NH4Ga4F12 [I-43m] by r²SCAN, for the best-conducting or the mean polarisation -> photon energy at which transitions between bands give an ε2 of 1 for the best-conducting or the mean polarisation 9.65 eV, energy of the lowest plasmon for the best-conducting or the mean polarisation 2.06 eV